First-principles data

Task: estimate the PET-OMat-S (machine-learned potential) result for cubic Mn$_8$Be$_6$Si$_6$O$_{24}$SeS (P23) (remark: not the ground state).
Answer: cell volume V (Z = 1) 596.9 Å³ and volume per atom 12.98 Å³

Task: estimate the r2SCAN result for Mg5Cd2O7 (C2/m).
Answer: unit cell volume (Z = 2) 294.8 Å³